Computed values

compound & space group & functional & result \\
\hline
LaBiO4 & C2/c & DFT-r2SCAN & nearest neighbours (Bi–O) 2.03 Å; nearest neighbours (La–O) 2.42 Å \\
YAl2Sn & P4/mmm & DFT-r2SCAN & nearest neighbours (Al–Sn) 3.11 Å; nearest neighbours (Y–Al) 3.11 Å \\
Ag2Pb2NpO6 & C2/m & r²SCAN+U & nearest neighbours (Np–O) 1.84 Å; nearest neighbours (Ag–O) 2.06 Å; nearest neighbours (Pb–O) 2.33 Å \\
Ca3Cu4Ga4 & I-43m & DFT-r2SCAN & nearest neighbours (Cu–Ga) 2.33 Å; nearest neighbours (Ca–Ga) 3.08 Å \\